DFT results

P-type transport in Mg2CaSbAs in P3m1 was studied in HSE06+SOC, where its highest power factor normalised by the relaxation time at 300 K with a Seebeck coefficient of magnitude no less than 100 microvolts per K equals 4.6 ×10¹⁰ W/(m K² s). Within HSE06+SOC, conduction-band electrons in Zr2N2S in P6_3/mmc is found to have a maximum power factor divided by relaxation time at 300 K of 6.0 ×10¹⁰ W/(m K² s), a maximum power factor divided by relaxation time at 600 K of 16 ×10¹⁰ W/(m K² s) and a maximum power factor divided by relaxation time at 900 K of 29 ×10¹⁰ W/(m K² s). Within r2SCAN+SOC, electrons in CaZnGe in P-6m2 (remark: The undoped crystal's own electrons and holes change the coefficient by 10 μV/K or more up to 10²¹ per cm³ at 300 K, up to 10²¹ at 600 K and up to 10²¹ at 900 K, and the second set's often at heavier doping and lower temperature too. Those values, of which some even have their sign reversed, hang on the overlap, and on giving electrons and holes the same relaxation time. r2SCAN can close a real gap. HSE06 gives these bands no gap) is found to have a maximum power factor divided by relaxation time at 600 K of 0.61 ×10¹⁰ W/(m K² s) and a maximum power factor divided by relaxation time at 900 K of 0.014 ×10¹⁰ W/(m K² s). Conduction-band electrons in pseudocubic Si3P4 in P-43m was studied in r2SCAN+SOC (remark: The undoped crystal's own electrons and holes change the coefficient by 10 μV/K or more up to 10¹⁸ per cm³ at 600 K and up to 10¹⁹ at 900 K, and the second set's often at heavier doping and lower temperature too. Those values hang on the gap, and on giving electrons and holes the same relaxation time. r2SCAN usually makes a gap too narrow. HSE06 gives these bands a gap of 1.02 eV), where its maximum power factor divided by relaxation time at 300 K equals 8.8 ×10¹⁰ W/(m K² s), its maximum power factor divided by relaxation time at 600 K equals 28 ×10¹⁰ W/(m K² s) and its maximum power factor divided by relaxation time at 900 K equals 62 ×10¹⁰ W/(m K² s). Conduction-band electrons in SnGe2O6 in C2/c was studied in r2SCAN+SOC, where its maximum power factor divided by relaxation time at 300 K equals 2.4 ×10¹⁰ W/(m K² s), its maximum power factor divided by relaxation time at 600 K equals 6.7 ×10¹⁰ W/(m K² s) and its maximum power factor divided by relaxation time at 900 K equals 12 ×10¹⁰ W/(m K² s). Within r2SCAN+SOC, p-type transport in Ru2Ge3 in P-4c2 (remark: The undoped crystal's own electrons and holes change the coefficient by 10 μV/K or more up to 10¹⁸ per cm³ at 600 K and up to 10¹⁹ at 900 K, and the second set's often at heavier doping and lower temperature too. Those values hang on the gap, and on giving electrons and holes the same relaxation time. HSE06 gives these bands a gap of 0.78 eV) is found to have a maximum power factor divided by relaxation time at 300 K of 2.9 ×10¹⁰ W/(m K² s), a maximum power factor divided by relaxation time at 600 K of 11 ×10¹⁰ W/(m K² s) and a maximum power factor divided by relaxation time at 900 K of 17 ×10¹⁰ W/(m K² s). Within HSE06+SOC, conduction-band electrons in 1T-hafnium diselenide is found to have a highest power factor normalised by the relaxation time at 300 K with a Seebeck coefficient of magnitude no less than 100 microvolts per K of 26 ×10¹⁰ W/(m K² s). Conduction-band electrons in NbCuO3 in P2_1/c was studied in HSE06+SOC, where its highest power factor normalised by the relaxation time at 300 K with a Seebeck coefficient of magnitude no less than 100 microvolts per K equals 11 ×10¹⁰ W/(m K² s).